| Crystal | Symmetry | Theory | Remark | Result |
|---|---|---|---|---|
| LaHgSb | Cmcm | r²SCAN+D4 | - | conventional cell volume 746.9 Å³; number of atoms in the cell 24 |
| Hf(SO4)2 | Pnma | r2SCAN | - | conventional cell volume (Z = 4) 510.8 Å³; volume per atom 11.61 Å³ |
| Cu2Al3 | P-3m1 | PBEsol | - | conventional cell volume (5 atoms) 72.60 Å³; volume per atom 14.52 Å³ |
| PbY8Ta3O21 | P1 | r²SCANh | - | conventional cell volume (66 atoms) 877.8 Å³; volume per atom 13.30 Å³ |
| Tl4TiCrO6 | C2/c | PBE+U | - | conventional cell volume (48 atoms) 772.3 Å³; volume per atom 16.09 Å³ |
| Hg2SeTe | P3m1 | PET-OMAD-S (machine-learned potential) | - | conventional cell volume (4 atoms) 126.8 Å³ |
| CsRaTaS4 | P2_1/m | r²SCAN+rVV10 | - | conventional cell volume 456.7 Å³; number of formula units Z 2; volume per atom 32.62 Å³ |
| Mg2ZrGeO6 | R3 | rigid-ion Morse (force field) | - | conventional cell volume (hexagonal axes) 326.5 Å³; number of atoms in the cell 30; volume per atom 10.88 Å³ |
| BaAg2SiSe4 | I-42m | HISS | - | conventional cell volume 421.0 Å³; number of formula units Z 2 |
| Fe2Co3 | R-3m | r2SCAN | - | conventional cell volume (hexagonal axes, Z = 3) 169.5 Å³ |
| TiNb2CN2 | Amm2 | AM05 | - | conventional cell volume 127.3 Å³; number of atoms in the cell 12 |
| SrBiO2Br | P21/m | PBEsol | - | conventional cell volume 225.6 Å³; number of atoms in the cell 10 |
| 2H-NbSe2 | P6_3/mmc | optB88-vdW | - | conventional cell volume 138.3 Å³; number of formula units Z 2 |
| Cd3MgSe3Te | P3m1 | PBEsol | - | conventional cell volume (8 atoms) 234.8 Å³ |
| Ag8In3Sn | R3m | PET-MAD-S 1.6 (machine-learned potential) | - | conventional cell volume (hexagonal axes, Z = 3) 727.6 Å³; volume per atom 20.21 Å³ |
| TlErTe2 | R-3m | PBEsol | not the ground state; doubtful | conventional cell volume (hexagonal axes) 391.0 Å³; number of formula units Z 3 |
| Ca6MgCd3InGa | I4mm | r²SCAN+D3(BJ) | - | conventional cell volume 648.9 Å³; number of atoms in the cell 24; volume per atom 27.04 Å³ |
| HfNi2As2 | P-3m1 | MACE-MPA-0 (machine-learned potential) | - | conventional cell volume (5 atoms) 80.26 Å³ |
| Sc2ZrAgCu2Al3 | Amm2 | PET-OMat-S (machine-learned potential) | - | conventional cell volume 316.0 Å³; number of formula units Z 2 |
| Sr3NiInO6 | C2/c | r²SCAN+U | - | conventional cell volume (44 atoms) 596.6 Å³ |
| Ta7NbN8 | P-6m2 | r2SCAN | - | conventional cell volume (16 atoms) 169.7 Å³ |
| PbSe | Cmcm | r2SCAN | - | conventional cell volume (8 atoms) 238.0 Å³ |
| Nb2C | Pnnm | MACE-MPA-0 (machine-learned potential) | - | conventional cell volume 84.17 Å³; number of formula units Z 2 |
| elpasolite Cs2NaScF6 | Fm-3m | r2SCAN | - | conventional cell volume (Z = 4) 686.8 Å³ |
| CuSn4 | Ccce | PBE | - | conventional cell volume (Z = 4) 499.9 Å³ |
| Mn3Co4Ge6 | Cmm2 | r2SCAN | - | conventional cell volume (Z = 2) 344.8 Å³; volume per atom 13.26 Å³ |
| α-Si3N4 | P31c | HSE06 | - | conventional cell volume (Z = 4) 291.2 Å³ |
| Mg2HgZn2Te5 | Imm2 | PBEsol | - | conventional cell volume 625.6 Å³; number of formula units Z 2 |
| Ta4RhAl11 | C222 | MACE-MPA-0 (machine-learned potential) | - | conventional cell volume 492.0 Å³; number of atoms in the cell 32 |
| MgZn4S3Se2 | R3m | HSE12 | - | conventional cell volume (hexagonal axes) 650.3 Å³; number of atoms in the cell 30; volume per atom 21.68 Å³ |
| C19H15NO2S | P-1 | r²SCAN+rVV10 | - | conventional cell volume 738.0 Å³; number of formula units Z 2 |
| VTa2Mo | P4/mmm | N12 | - | conventional cell volume (Z = 1) 63.59 Å³ |